First-principles data

Crystal & Symmetry & Functional & Absolute energy difference between the majority- and minority-spin VBMs [eV] \\
\hline
SrYbF5 & C2/c & r2SCAN meta-GGA & 1.00 \\